DFT results

Crystal, Space group, Case, Method, Result
tetragonal VGeSb (100) surface, P4/nmm, d_slab = 5.4 Å, DFT-PBEsol, magnetic moment 0.36 μB/atom
BaTbMn2O5, P4/nmm, -, r²SCAN+U, electric field gradient Vzz at Ba 10.9 ×10²¹ V/m²; (Vxx − Vyy)/Vzz at the Ba site 0.00; magnitude of CQ(Ba) 62.3 MHz; highest Ba NQR frequency 31.2 MHz
orthorhombic YPO, Pnma, -, DFT (r2SCAN), mean atomic volume 14.5 Å³/atom
hexagonal La3NiPd2Sn3, P-62m, -, DFT (r2SCAN), n(La 5d) per atom summed over filled states 2.2; La 5d-band center vs. EF (occupied states) -2.55 eV; n(La 4f) per atom summed over filled states 0.2; La 4f-band center vs. EF (occupied states) -2.03 eV; n(Ni 3d) per atom summed over filled states 8.9; Ni 3d-band center vs. EF (occupied states) -1.97 eV
tetragonal BaAu2F12, P-4m2, conduction electrons, HSE06 + SOC, peak relaxation-time-normalized power factor at 300 K 14 ×10¹⁰ W/(m K² s); peak relaxation-time-normalized power factor at 600 K 22 ×10¹⁰ W/(m K² s); peak relaxation-time-normalized power factor at 900 K 24 ×10¹⁰ W/(m K² s)
triclinic Ti3BrCl7, P1, -, r²SCAN+U+rVV10, magnetic moment 0.00 μB/atom
C15H14Cl2FNO3, P-1, -, r²SCAN+rVV10, m*h (22° off [111]) 7.7 mₑ; m*h (15° off [1−10]) 14 mₑ
Sr2MnTaO6, C2/m, -, r²SCAN+U, E above hull 0.0 meV atom⁻¹; mass per unit volume 6.70 g/cm^3; formation energy per atom including spin-orbit coupling -3.091 eV atom⁻¹